Crystal	Symmetry	Case	Theory	Result
Co2MnSn	Fm-3m	(331) surface	r²SCAN	specific surface energy 1.96 J m⁻²
AgBSe2	P21	-	r²SCAN	electron effective mass along [010] 0.37 m_0; electron effective mass at 9° from [10−1] 1.2 m_0; me* (21° from a*) 1.9 m_0
LaY2Bi2	P4/mbm	-	r2SCAN+rVV10	incompressibility 58 GPa
V2MoZn	P4/mmm	-	r²SCAN	PDOS(EF) of vanadium 3d orbitals per eV per atom of V 0.42; PDOS(EF) of molybdenum 4d orbitals per eV per atom of Mo 0.16; PDOS(EF) of zinc 3d orbitals per eV per atom of Zn 0.009
Sn2B2O5	P1	-	HSE	calculated band gap 3.18 eV
ordered K0.5Na0.25Li0.25I	Imma	-	r2SCAN+rVV10	energy above the hull (EAH) 26 meV per atom; cohesive energy 2.83 eV atom⁻¹; mass density 3.55 g/cc; formation energy per atom including spin-orbit coupling -1.516 eV atom⁻¹
La6SiP2Se3 (001) surface	C2/m	terminated by half a plane of P over La, Se, La and P and, on the other side, terminated by half a plane of P over La, Se, La and Si	r2SCAN+rVV10	average surface energy 1.36 J m⁻²; mean tensile surface stress τ (in-plane average) 0.2 N/m
C12H12CdCl2N2O2	P-1	p-type carriers	HSE06 + spin-orbit coupling	thermopower S with 1e+18 carriers/cm³ at 600 K 727 μV K⁻¹; thermopower S with 1e+19 carriers/cm³ at 600 K 528 μV K⁻¹; thermopower S with 1e+20 carriers/cm³ at 600 K 330 μV K⁻¹; thermopower S with 1e+21 carriers/cm³ at 600 K 134 μV K⁻¹
ScPdAg	Cmcm	-	r²SCAN	formation energy -0.60 eV atom⁻¹
CuAu-I ordered In0.5Ga0.5As	P-4m2	Sn_{In}–Si_{In} center, ordered mixed crystal	HSE	pairing energy (EF at the VBM, > 0 is attractive) -0.26 eV; pairing energy (EF at midgap, > 0 is attractive) -0.26 eV; pairing energy (EF at the CBM, > 0 is attractive) -0.26 eV; pairing energy (neutral defects, > 0 is attractive) -0.26 eV
La2Au	I4/mcm	-	r²SCAN	net magnetic moment μ 0.00 μ_B/atom
C15 NdPt2(110) grown on rhombohedral LaAlO3(10-14)	-	-	r2SCAN+rVV10	shortest interatomic distance across the interface 2.26 Å; interface dipole Δ -1.29 eV